DFT results

At the rev-vdW-DF2 level, Cr2Ga2Se5S in Cm (remark: another spin order may be lower) shows a total spin moment per formula unit of 6.0 μB. According to r²SCAN+rVV10, Hf3Ti3Ru8Sn2 in Pm-3m has a magnetic moment of 0.00 μB/formula unit. At the r2SCAN level, MgFeAlSbTe3 in Pc shows a total spin moment per formula unit of 0.00 μB. At the optB86b-vdW level, FeCo2Si2 in Pmma (remark: other calculations of this phase find no net moment) shows a magnetic moment of 2.13 μB/formula unit. At the r2SCAN level, La23MoO24(O2)12 in Pm shows a total spin moment of 3.00 μB per formula unit. At the r²SCAN+U level, NiAsO3 in P1 shows a total magnetic moment of 0.00 μB per formula unit. At the HSE06+D3 level, TlCl in R3m shows a magnetic moment of 0.00 μB/formula unit. According to r2SCAN, Ti3Cr3SbAs2 in P-62m has a magnetic moment of 6.97 μB/formula unit. At the r2SCAN level, Fe5Be2Si in I4/mcm shows a total spin moment of 11.82 μB per formula unit. According to r2SCAN, Ni4RhPt7 in P-1 has a total magnetic moment of 7.16 μB/formula unit. According to r²SCAN+rVV10, PbO in Pnma has a total magnetic moment of 0.00 μB per formula unit. According to r2SCAN, Np2Ir3Zn in R-3m has a net magnetisation of 7.23 μB per formula unit. According to revTPSS, PdAsSe in P213 has a net magnetic moment of 0.00 μB per formula unit. At the r2SCAN level, Ca2Pt3Ge in R-3m shows a magnetic moment of 0.00 μB per formula unit. At the PBEsol level, TaRuCoAl in F-43m (remark: other calculations of this phase find no net moment) shows a total spin moment per formula unit of 0.95 μB. At the PBEsol+SOC level, PrRhNiPbSb in P4/nmm (remark: another spin order may be lower) shows a magnetic moment of 2.25 μB per formula unit. At the r2SCAN level, TaV5C4 in C2/m shows a total magnetic moment per formula unit of 0.00 μB. At the r²SCAN+U level, Li5MnF8 in Cmmm (remark: the magnetic order is undecided) shows a magnetic moment per formula unit of 4.00 μB. According to PBEsol, RaCrS2 in P4/nmm (remark: other calculations of this phase find no net moment) has a total magnetic moment per formula unit of 3.97 μB. At the r²SCAN+rVV10 level, RbBa2Sb5 in Cmc21 shows a magnetic moment per formula unit of 0.00 μB. At the r2SCAN level, Bi12OsO20 in I23 shows a net magnetic moment of 0.00 μB per formula unit. According to LDA, MoCo in R-3m (remark: not the ground state) has a total magnetic moment per formula unit of 0.00 μB. According to r²SCAN+rVV10, Cu3VSeS3 in R3m has a total magnetic moment of 0.00 μB/formula unit. According to r2SCAN, Mg2RhAl4Ge2 in I4/mmm has a total magnetic moment per formula unit of 0.00 μB.